{"formula": "VMoF6 (vanadium molybdenum fluoride)", "sg": "R-3", "xc": "HISS", "remark": "doubtful", "direction-averaged hole mass mh (harmonic mean) [m_e]": 7.412}
{"formula": "CsNa2InCl6 (cesium sodium indium chloride)", "sg": "R3", "xc": "GGA-PBEsol", "remark": "doubtful", "direction-averaged hole mass mh (harmonic mean) [m_e]": 3.231}
{"formula": "ordered AgAlS1.5Te0.5", "sg": "C2", "xc": "N12-SX", "remark": "doubtful", "direction-averaged hole mass mh (harmonic mean) [m_e]": 1.209}
{"formula": "K5AgO2Te", "sg": "P4/mmm", "xc": "r²SCAN", "direction-averaged hole mass mh (harmonic mean) [m_e]": 1.997, "shear modulus (VRH average) [GPa]": 11.27, "Hill-averaged Young's modulus [GPa]": 29.30, "elastic constant C11 [GPa]": 44.58, "elastic constant C12 [GPa]": 8.99}
{"formula": "ordered CuBr0.5I0.5", "sg": "P42cm", "xc": "PBEsol+D3(BJ)", "direction-averaged hole mass mh (harmonic mean) [m_e]": 0.577}
{"formula": "CaBiSe2Br", "sg": "C2/m", "case": "(001) plane strained biaxially by +1.5%", "xc": "GLLB-SC", "direction-averaged hole mass mh (harmonic mean) [m_e]": 2.874}
{"formula": "C14H9I", "sg": "Pnma", "case": "at 1.5 GPa", "xc": "vdW-DF2", "remark": "doubtful", "direction-averaged hole mass mh (harmonic mean) [m_e]": 2.290}